Computed values

hybrid DFT (HSE06) gives BiLaO₂Se in No. 107 a theoretical smallest direct gap of 2.330 eV.

BEEF-vdW predicts that CsKTeF6 in P312 has a theoretical smallest direct gap of 4.205 eV.

hybrid DFT (HSE06) gives AgScTe₂(112̄0) surface in No. 164 (t_film = 10.4 Å) a theoretical smallest direct gap of 1.467 eV.

hybrid DFT (HSE06) gives Ba₂KO₆I in No. 148 (-0.8% [112̄0] uniaxial strain) (remark: doubtful: the cells may differ in a second way, such as a distortion that only some of them made, so their differences needn't come from the stated change) a theoretical smallest direct gap of 5.173 eV, a strain energy of -0.109 meV per atom and a uniaxial tensile stress (negative in compression) of 0.220 GPa.

r2SCAN+rVV10 gives cytosine monohydrate (C4H7N3O2) in P21/c a theoretical smallest direct gap of 3.526 eV.

hybrid DFT (HSE06) predicts that Pb4Zn2Se3Te3 in Cm (on the lattice of Pb4Cd2Se3Te3) has a theoretical smallest direct gap of 0.956 eV.

hybrid DFT (HSE06) predicts that LiNCO in No. 160 has a theoretical smallest direct gap of 6.371 eV.

M05-2X gives Zn₆Te₅S in No. 8 a theoretical smallest direct gap of 4.343 eV.